- AuK<sub>2</sub>SbCl<sub>6</sub> in P1: r2SCAN+rVV10 mean Bader atomic volume of potassium 22.2 Å3, mean Bader atomic volume of gold 30.4 Å3, mean Bader atomic volume of antimony 19.0 Å3, mean Bader atomic volume of chlorine 33.5 Å3
- MoAs<sub>2</sub> in C2/m, ε<sub>biax</sub> = +1.6% in the (001) plane: LDA (VWN) mean density of states in a window of roughly ±0.2 eV centred on E<sub>F</sub> 0.418 states/eV per atom
- UFeAl2 in Cmcm: r²SCAN D<sub>calc</sub> 8.49 g cm⁻³, signed distance to the hull of all other phases (positive above) -11 meV/atom, cohesive energy per atom 4.60 eV per atom, density of states at the Fermi energy 0.51 per eV per atom
- WYB<sub>3</sub> in P2<sub>1</sub>/m: r²SCAN bulk modulus K 218 GPa
- Sr<sub>2</sub>GeSi<sub>2</sub> in C2/m: r²SCAN Ge 4s orbital occupancy per atom 1.5, E<sub>F</sub>-referenced center of mass of the occupied Ge 4s partial DOS -8.84 eV, Ge 4p orbital occupancy per atom 3.3, E<sub>F</sub>-referenced center of mass of the occupied Ge 4p partial DOS -3.07 eV, Si 3p orbital occupancy per atom 3.3, E<sub>F</sub>-referenced center of mass of the occupied Si 3p partial DOS -2.69 eV
- RuNbO4 in I41md: SOGGA (remark: doubtful: it includes the strain energy of another functional's geometry) ΔE<sub>f</sub> -1.95 eV per atom
- InSc<sub>2</sub>Y<sub>3</sub>N<sub>6</sub> in C2/m, La incorporated on the Y sublattice (site 1 of 2), 1 out of 9: r²SCAN (remark: doubtful: the cells may differ in a second way, such as a distortion that only some of them made, so their differences needn't come from the stated change) substitutional energy 1.78 eV
- Ba2Zn2SiPb in P-6m2, +1.5% shear strain between [1-100] and [11-20]: GGA-PBEsol calculated band gap E<sub>g</sub> 0.00 eV
- Ti4Ir3Cu in Fmmm: r²SCAN density of electronic states at ε<sub>F</sub> 0.70 per eV per atom
- Bi2OS2 in P4/nmm, +4.5% shear strain between [001] and [100]: PET-OMat-S+D3(BJ) (machine-learned potential) wavenumber of the lowest-lying optical phonon at the Brillouin zone centre (negative if imaginary) 24.40 cm^-1
- ordered Cd<sub>0.4</sub>Hg<sub>0.4</sub>Zn<sub>0.2</sub>S in R3m: r²SCAN wavenumber of the lowest-lying optical phonon at the Brillouin zone centre (negative if imaginary) 18.99 cm^-1
- Y2Ag2Te in P-6m2, on the lattice of Y2Cu2Te: HSEsol wavenumber of the lowest-lying optical phonon at the Brillouin zone centre (negative if imaginary) -86.86 cm^-1